crystal	space group	case	functional	remark	result	observed
cubic InN	-	In vacancy defect, chemical potentials set by the host's decomposition products	r²SCAN with HSE06 band edges	further charges may be stable	E_form at the VBM (q = +3) 3.65 eV; E_form at the VBM (q = +2) 3.49 eV	-
monoclinic Pd2VTe6	C2/m, No. 12	-	r²SCAN+rVV10	-	convex hull distance ΔE_hull 63 meV atom⁻¹; E_coh per atom 3.56 eV per atom; mass density 7.45 g/cm3; formation enthalpy with spin-orbit coupling -0.352 eV per atom	-
γ-CuI	-	-	vdW-DF2	-	aggregate shear modulus 11.2 GPa; polycrystalline Young's modulus E 29.9 GPa; Poisson's ratio (polycrystalline average) 0.336; C11 38.8 GPa; C12 26.1 GPa; C13 26.1 GPa	C11 = 45.1 GPa (sphalerite), C12 = 30.7 GPa (sphalerite)
orthorhombic KLaUS4	Imma, No. 74	-	r²SCAN+rVV10	-	magnetic moment 0.00 Bohr magnetons per atom	-
(100) tetragonal Bi2NiO6 surface	P4_2/mnm, No. 136	-	r²SCAN+U+rVV10	-	surface energy γ 1.36 J m-2	-
Na2TlAg3Br6	C2/m	-	r²SCAN+rVV10	-	Tl 6s PDOS per atom integrated over occupied states 1.9; centroid of the occupied Tl 6s PDOS (E_VBM = 0) -4.25 eV; Tl 6p PDOS per atom integrated over occupied states 1.0; Ag 4d PDOS per atom integrated over occupied states 9.9; centroid of the occupied Ag 4d PDOS (E_VBM = 0) -2.66 eV; Br 4p PDOS per atom integrated over occupied states 5.6	-
PdSe	P42/mbc	P on Se's site, site 8g at 0.4 0.9 0.25, in the growth that favours it most	r²SCAN with HSE06 band edges	further charges may be stable	defect formation enthalpy with the Fermi energy at midgap 1.04 eV	-
monoclinic BaAlSbS4	P2_1/m, No. 11	-	r²SCAN+rVV10	-	calculated derivative of the smallest direct gap with respect to ln V 0.76 eV; inverse volume compressibility 17.9 GPa	-
orthorhombic Y3AlSi3	Cmcm, No. 63	-	DFT (r2SCAN)	-	average Y Bader charge 1.52 e; average Al Bader charge 0.62 e; average Si Bader charge -1.73 e	-
monoclinic K3Ba2UO6	C2/m, No. 12	-	r²SCAN+U	-	elastic constant C46 -4.1 GPa	-
orthorhombic PtVO2	Cmc2_1, No. 36	-	r²SCAN+U	the magnetic order is undecided	maximum magnetic moment on an individual atom 1.14 μ_B; μ0M 0.27 T; absolute DOS spin polarization at EF 35 %; energy gain of the FM state over the most stable alternative spin configuration 0.0 meV per magnetic atom	-
LaS(100) on BP(110)	-	-	r²SCAN+rVV10	-	closest atomic contact across the interface 2.76 Å; interfacial dipole energy -3.38 eV	-
BaTiCuAs2	I-4m2	-	DFT (r2SCAN)	-	Cu-site field-gradient asymmetry parameter 0.00; magnitude of e²qQ/h at the Cu site 7.97 MHz; highest ν_NQR(Cu) 3.98 MHz; zz component of the As electric-field-gradient tensor in its principal axis system 10.2 ×10²¹ V/m²; As-site field-gradient asymmetry parameter 0.80; magnitude of e²qQ/h at the As site 76.5 MHz	-
monoclinic Ti6C2O2N	C2/m, No. 12	-	DFT (r2SCAN)	-	ratio of absorption cross-section to particle volume for a small sphere suspended in water at wavelengths of 400 to 700 nm 24 μm²/μm³; ratio of absorption cross-section to particle volume for a small sphere suspended in water at wavelengths of 700 to 1350 nm 5.0 μm²/μm³	-
K2TlGaF6	R-3	-	DFT (r2SCAN)	-	K 3p PDOS per atom integrated over occupied states 6.0; centroid of the occupied K 3p PDOS (E_VBM = 0) -11.03 eV; Tl 6s PDOS per atom integrated over occupied states 1.8; centroid of the occupied Tl 6s PDOS (E_VBM = 0) -1.88 eV; Tl 6p PDOS per atom integrated over occupied states 0.4; centroid of the occupied Tl 6p PDOS (E_VBM = 0) -2.95 eV	-
orthorhombic CaYAlO4	Pnma, No. 62	-	DFT (r2SCAN)	-	mass density 3.82 g/cm3; energy above the convex hull of competing phases -2 meV atom⁻¹; E_coh per atom 6.54 eV per atom	-
zinc-blende InAs	F-43m	F on As's site, in the growth that favours it most	r²SCAN+rVV10 with HSE06 band edges	further charges may be stable	defect formation enthalpy with the Fermi energy at midgap 1.30 eV	-
tetragonal Y2Ir4Ga3Ge	P-4m2, No. 115	-	DFT (r2SCAN)	-	bulk modulus B 159 GPa	-
rhombohedral ordered Hf0.5Zr0.5Cu3	R-3, No. 148	-	DFT (r2SCAN)	-	maximum ρλ over the transport axes 14.5 ×10⁻¹⁶ Ω m²	-
monoclinic Ba3Ag4Au2	C2/m, No. 12	-	DFT (r2SCAN)	-	R(450 nm) 49 %; R(550 nm) 54 %; R(633 nm) 56 %; R(650 nm) 56 %	-
CaHf2N3	P63/mmc	-	DFT (r2SCAN)	-	unscreened plasma frequency 4.44 eV; Fermi velocity vF (rms) 7.22 ×10⁵ m/s; resistivity–mean free path product (ρλ) 18.2 ×10⁻¹⁶ Ω m²; minimum plasma frequency 3.33 eV; maximum Drude plasma frequency 4.90 eV; ρλ product along the best axis 14.9 ×10⁻¹⁶ Ω m²	-
monoclinic Ba5Au5Zn2	C2/m, No. 12	-	DFT (r2SCAN)	-	barium 5d density of states at the Fermi energy per eV per barium atom 0.99; gold 5d density of states at the Fermi energy per eV per gold atom 0.046; zinc 3d density of states at the Fermi energy per eV per zinc atom 0.006	-
Ta3W2Mo	Cmmm	-	DFT (r2SCAN)	metallic, and in good metals electrons carry most of the heat	ratio of bulk modulus to shear modulus 3.34; vl 4.59 km/s; transverse acoustic velocity 2.12 km/s; mean sound speed 2.39 km/s; θD 278 K; minimum phonon thermal conductivity 0.75 W m-1 K-1	-
trigonal CaMg2As2	P-3m1, No. 164	-	GW (G₀W₀@r²SCAN)	-	calculated smallest direct gap 2.87 eV; QP weight at the VBM 0.77; quasi-particle pole strength at the conduction band bottom 0.79; calculated Eg^SOC 2.43 eV; calculated minimum direct band gap with spin-orbit coupling 2.81 eV	-